Simulation summary

PdSnAs [P2<sub>1</sub>/c] was studied in r2SCAN, where its maximum ρλ over the transport axes equals 61.7 ×10⁻¹⁶ Ω m². Within r2SCAN, La<sub>5</sub>Co<sub>2</sub>Al<sub>3</sub> [Cmcm] is found to have a maximum ρλ over the transport axes of 39.7 ×10⁻¹⁶ Ω m².